Computed values

compound  space group  case  method  remark  result
spinel Lu2CdS4  -  -  DFT (r2SCAN)  -  rms atomic displacement of lutetium per Cartesian direction at 0 K 0.035 Å; rms atomic displacement of cadmium per Cartesian direction at 0 K 0.042 Å; rms atomic displacement of sulfur per Cartesian direction at 0 K 0.051 Å
trigonal potassium hexafluorogermanate  -  -  r2SCAN+rVV10  -  G 20 GPa; modulus of elasticity 52 GPa
monoclinic zinc diarsenide  -  P-for-As substitution (P_As), site 4e at 0.07 0.74 0.89, in the growth that favours it most  r2SCAN with HSE06 band edges  -  formation energy in the +1 charge state with the Fermi level at the valence band maximum 0.25 eV; formation energy in the 0 charge state with the Fermi level at the valence band maximum 0.00 eV
DyNiZn  P-62m, No. 189  -  DFT (r2SCAN)  metallic, and in good metals electrons carry most of the heat  ratio of bulk modulus to shear modulus 2.96; longitudinal wave velocity 3.91 km/s; sound velocity v_T (shear mode) 1.89 km/s; Debye-averaged speed of sound 2.12 km/s; Debye temperature (Θ_D) 244 K; κ_L,min 0.64 W/mK
Mg2P2Se6  C2/m, No. 12  at 600 K  r2SCAN+rVV10  -  κ-weighted median phonon group velocity for transport along the least conductive direction 1.6 km/s; median relaxation time τ of the heat carriers in the most thermally resistive direction 26 ps
FeSeO4 (iron(II) selenate)  Cmcm, No. 63  -  r2SCAN+U  -  energy offset ΔE to the next same-spin valence band 1.23 eV
Rb2MoO2F4  Ama2  O vacancy  hybrid DFT (HSE06)  further charges may be stable  (+1/+2) double donor level above the valence band 1.30 eV; (+1/+2) double donor level below the conduction band 3.81 eV
Ni2V2O7 (nickel pyrovanadate)  P21/c, No. 14  at 600 K  r2SCAN+U  -  a-axis lattice thermal conductivity of a single 100 nm grain 3.0 W/mK; κ_L along b in a single 100 nm grain 3.3 W/mK; κ_L ∥ c (within one 100 nm grain) 3.0 W/mK
Ga7AlO12  P-1, No. 2  Cl-for-O substitution (Cl_O), site 2i at 0.2 0.47 0.7  r2SCAN with HSE06 band edges  further charges may be stable  (0/+1) donor level above the valence band 4.34 eV; (0/+1) donor level below the conduction band 0.03 eV
TiNiPdPt  I-4m2  -  DFT (r2SCAN)  -  V_zz(Pd) 1.13 ×10²¹ V/m²; EFG asymmetry parameter η at the Pd site 0.00; magnitude of C_Q(Pd) 18.0 MHz; highest nuclear quadrupole resonance frequency of palladium 5.40 MHz
CoTi2O5 (cobalt dititanate)  C2/c, No. 15  -  r2SCAN+U  -  mean Co spin magnetic moment including the spin polarization it induces 3 Bohr magnetons
CsFe2S3  Cmcm, No. 63  -  r2SCAN+rVV10  -  Fe–S nearest-neighbor distance 2.21 Å; Cs–S nearest-neighbor distance 3.58 Å
Cs2Se3  Cmc21, No. 36  -  r2SCANh  -  calculated E_gap 1.67 eV
Co3Ni4Cu  P4mm, No. 99  -  WC  -  density of electronic states g(E) within roughly 0.4 eV on either side of the Fermi level 1.203 states/eV per atom; DOS spin polarization near E_F -59.61 %; highest spin moment of any atom 1.719 Bohr magnetons
Mg2Sb  I4/mmm, No. 139  -  DFT (r2SCAN)  metallic, and in good metals electrons carry most of the heat  ratio of bulk modulus to shear modulus 2.40; longitudinal wave velocity 4.41 km/s; sound velocity v_T (shear mode) 2.28 km/s; Debye-averaged speed of sound 2.56 km/s; Debye temperature (Θ_D) 266 K; κ_L,min 0.61 W/mK
Nb4C2SbAs  P-6m2, No. 187  -  DFT (r2SCAN)  -  ε_2^inter(3 eV) 13; ε_2^inter(5 eV) 12
CsRbGa2Cl8  R-3  -  hybrid DFT (HSE06)  -  calculated E_g^dir 6.21 eV; calculated E_g (with SOC) 6.19 eV
Li8N2Se  I41md  -  DFT (r2SCAN)  -  CBM effective mass 0.37 m_0
Na6WP4  P63mc, No. 186  -  HSE06 + spin-orbit coupling  -  undoped electrical conductivity over relaxation time at 900 K 0.00020 ×10¹⁸ per Ω m s
zircon-type scandium phosphate  -  -  DFT (PBEsol)  -  maximum zone-centre phonon frequency ω_max of the modelled cell 1063 cm⁻¹
monoclinic hafnia  P21/c, No. 14  H–N defect pair (H_i–N_O)  DFT (r2SCAN)  -  (0/+2) transition level above the valence band 0.76 eV; (−2/0) transition level above the valence band 3.77 eV
CdZn3S4  P-43m, No. 215  native S interstitial (S_i)  r2SCAN with HSE06 band edges  -  zero-phonon line for electron capture in charge state +1 2.26 eV; E_rel (e⁻ capture at q = +1) 0.36 eV; mean phonon energy E_ph for capture of an electron by the +1 charge state 41 meV; Huang–Rhys factor (lower bound) for electron capture in the +1 charge state 8.8; classical nonradiative multiphonon (NMP) barrier for electron capture in charge state +1 2.49 eV; vertical emission energy for radiative electron capture by the +1 state 1.90 eV
Y5Pt2  C2/c, No. 15  -  DFT (r2SCAN)  -  resistivity × MFP, worst axis 29.4 ×10⁻¹⁶ Ω m²
Mg2NiO3  Immm, No. 71  -  r2SCAN+U  -  average Mg vibrational frequency ω_av 348 cm⁻¹; average Ni vibrational frequency ω_av 233 cm⁻¹; average O vibrational frequency ω_av 444 cm⁻¹
Hf2N2Po  Immm  -  DFT (r2SCAN)  -  volume 19.8 Å³ per atom
Cr5SiB2  I4/mcm  (103) surface  DFT (r2SCAN)  -  workfunction 4.50 eV
amorphous ScO (atomic ratio Sc:O = 40:60)  -  P-for-Sc substitution (P_Sc), mean over sites  hybrid DFT (HSE06)  this method failed its lab check; a learned potential made the glass  (0/+2) transition level above the valence band 3.65 eV; (0/+2) transition level below the conduction band 1.84 eV
HfTiPd4Al2  P-6m2  -  DFT (r2SCAN)  -  DOS at E_F with SOC 0.66 per eV per atom
Rb3TiF7  P4/mbm, No. 127  hole transport  r2SCAN + spin-orbit coupling  The holes are so heavy that they may hop rather than move in bands, which the calculation assumes  thermopower S with 1e+18 carriers/cm³ at 300 K 827 μV K⁻¹; thermopower S with 1e+19 carriers/cm³ at 300 K 628 μV K⁻¹; thermopower S with 1e+20 carriers/cm³ at 300 K 430 μV K⁻¹; thermopower S with 1e+21 carriers/cm³ at 300 K 230 μV K⁻¹
WC-type HfS  P-6m2  +1.2% biaxial strain in the (11-20) plane  MS2  -  volume 17.1 Å³ per atom
Bi4O2S2TeSe  Cm, No. 8  -  HSE06+D3(BJ)  -  min. optical phonon freq. at Γ (imag. as negative) 38.77 cm⁻¹
Rb2PtF6 (rubidium hexafluoroplatinate(IV))  P-3m1, No. 164  conduction electrons  r2SCAN + spin-orbit coupling  The electrons are so heavy that they may hop rather than move in bands, which the calculation assumes  thermopower S with 1e+18 carriers/cm³ at 900 K -845 μV K⁻¹; thermopower S with 1e+19 carriers/cm³ at 900 K -647 μV K⁻¹; thermopower S with 1e+20 carriers/cm³ at 900 K -448 μV K⁻¹; thermopower S with 1e+21 carriers/cm³ at 900 K -247 μV K⁻¹